First-principles data

Q: What does PET-OMAD-S (machine-learned potential) give for Zn5Se2Te3 (space group I-4m2)?
A: The volume is 25.7 Å³/atom.

Task: estimate the HSE06 result for Ca7H12At2 (space group P-6).
Answer: calculated band gap 3.76 eV